Computed values

Formula; Space group; Case; Method; Remark; Result
tetragonal BaSr4Au2O8; I4/mmm; vanadium substitutional on Sr; r2SCAN with HSE06 band edges; -; "zero-phonon line energy E_ZPL for capture of a hole by the defect with charge 0 1.79 eV; lattice reorganization energy λ (h⁺ capture, initial q = 0) 0.69 eV; avg. phonon energy (h⁺ capture at q = 0) 59 meV; lower bound on the electron–phonon coupling strength (Huang–Rhys S) for hole capture at defect charge 0 11.7; peak emission energy Eem for hole capture at charge 0 (if radiative) 1.10 eV"
orthorhombic Ba(NO3)Cl; Pnma; point defect Va_O, site 8d at 0.07 0.55 0.35; r2SCAN with HSE06 band edges; further charges may be stable; "ZPL position for electron capture by a center of charge +1 3.59 eV; E_rel (e⁻ capture at q = +1) 1.68 eV; mean phonon energy ħω for electron capture at q = +1 113 meV; classical barrier for nonradiative electron capture in the +1 charge state 0.55 eV; peak photon energy emitted if electron capture by the +1 charge state is radiative 1.92 eV; PL band width W(300 K) for electron capture by the +1 state 1.04 eV"
tetragonal Sc2WO6; P42/mnm; point defect H_i; r2SCAN with HSE06 band edges; further charges may be stable; "zero-phonon line energy E_ZPL for capture of a hole by the defect with charge 0 3.22 eV; lattice reorganization energy λ (h⁺ capture, initial q = 0) 0.84 eV; avg. phonon energy (h⁺ capture at q = 0) 90 meV; lower bound on the electron–phonon coupling strength (Huang–Rhys S) for hole capture at defect charge 0 9.4; classical activation energy for non-radiative capture of a hole by the defect with charge 0 1.67 eV; peak emission energy Eem for hole capture at charge 0 (if radiative) 2.38 eV"
tetragonal BaTiO3; -; point defect As_O, site 1b at 0.5 0.5 0.04; r2SCAN with HSE06 band edges; "further charges may be stable; By its imaginary polar vibration the perfect crystal would distort at 0 K, and these numbers are for the undistorted form"; "zero-phonon line energy E_ZPL for capture of a hole by the defect with charge -1 2.35 eV; lattice reorganization energy λ (h⁺ capture, initial q = -1) 0.68 eV; avg. phonon energy (h⁺ capture at q = -1) 61 meV; lower bound on the electron–phonon coupling strength (Huang–Rhys S) for hole capture at defect charge -1 11.3; classical activation energy for non-radiative capture of a hole by the defect with charge -1 1.01 eV; peak emission energy Eem for hole capture at charge -1 (if radiative) 1.66 eV"
monoclinic Mg5CdO6; C2/m; point defect Va_O, site 8j at 0.24 0.18 0.24; r2SCAN with HSE06 band edges; further charges may be stable; "ZPL position for electron capture by a center of charge +2 2.33 eV; E_rel (e⁻ capture at q = +2) 1.13 eV; mean phonon energy ħω for electron capture at q = +2 58 meV; lower limit of the Huang-Rhys parameter for electron capture at q = +2 19.3; classical barrier for nonradiative electron capture in the +2 charge state 0.32 eV; peak photon energy emitted if electron capture by the +2 charge state is radiative 1.20 eV"
2H-MoS2; P63/mmc; K on Mo's site; DD-RSH-CAM; -; "ZPL position for electron capture by a center of charge -1 0.79 eV; E_rel (e⁻ capture at q = -1) 0.18 eV; mean phonon energy ħω for electron capture at q = -1 22 meV; lower limit of the Huang-Rhys parameter for electron capture at q = -1 7.9; classical barrier for nonradiative electron capture in the -1 charge state 0.53 eV; peak photon energy emitted if electron capture by the -1 charge state is radiative 0.61 eV"
rocksalt BaSe; Fm-3m; point defect O_Se; r2SCAN+rVV10 with HSE06 band edges; -; "ZPL position for electron capture by a center of charge +1 2.63 eV; E_rel (e⁻ capture at q = +1) 0.63 eV; mean phonon energy ħω for electron capture at q = +1 14 meV; lower limit of the Huang-Rhys parameter for electron capture at q = +1 45.0; classical barrier for nonradiative electron capture in the +1 charge state 1.58 eV; peak photon energy emitted if electron capture by the +1 charge state is radiative 2.00 eV"
hexagonal MoTe2; P-6m2; point defect Ta_Mo, site 2h at 1/3 2/3 0.32; r2SCAN+rVV10 with HSE06 band edges; -; "ZPL position for electron capture by a center of charge 0 0.94 eV; E_rel (e⁻ capture at q = 0) 0.03 eV; peak photon energy emitted if electron capture by the 0 charge state is radiative 0.92 eV; PL band width W(300 K) for electron capture by the 0 state 0.09 eV"
cubic AlSb; F-43m; point defect N_Sb; HSE; -; "zero-phonon line energy E_ZPL for capture of a hole by the defect with charge -1 1.37 eV; lattice reorganization energy λ (h⁺ capture, initial q = -1) 0.07 eV; peak emission energy Eem for hole capture at charge -1 (if radiative) 1.30 eV; emission FWHM at 300 K for hole capture in charge state -1 0.15 eV"
cubic HgRh2Se4; Fd-3m; point defect Hg_Rh; r2SCAN with HSE06 band edges; further charges may be stable; "ZPL position for electron capture by a center of charge 0 0.71 eV; E_rel (e⁻ capture at q = 0) 0.03 eV; peak photon energy emitted if electron capture by the 0 charge state is radiative 0.68 eV; PL band width W(300 K) for electron capture by the 0 state 0.10 eV"
rhombohedral Zn3In2Se6; R3; point defect Mg_In, site 3a at 0 0 0.16; r2SCAN+rVV10 with HSE06 band edges; further charges may be stable; "ZPL position for electron capture by a center of charge 0 1.47 eV; E_rel (e⁻ capture at q = 0) 0.45 eV; mean phonon energy ħω for electron capture at q = 0 17 meV; lower limit of the Huang-Rhys parameter for electron capture at q = 0 26.3; classical barrier for nonradiative electron capture in the 0 charge state 0.59 eV; peak photon energy emitted if electron capture by the 0 charge state is radiative 1.03 eV"
α-FeP4; P21/c; point defect O_P, site 4e at 0.35 0.11 0.15; r2SCAN with HSE06 band edges; -; "zero-phonon line energy E_ZPL for capture of a hole by the defect with charge 0 1.10 eV; lattice reorganization energy λ (h⁺ capture, initial q = 0) 0.11 eV; avg. phonon energy (h⁺ capture at q = 0) 40 meV; lower bound on the electron–phonon coupling strength (Huang–Rhys S) for hole capture at defect charge 0 2.6; classical activation energy for non-radiative capture of a hole by the defect with charge 0 2.33 eV; peak emission energy Eem for hole capture at charge 0 (if radiative) 1.00 eV"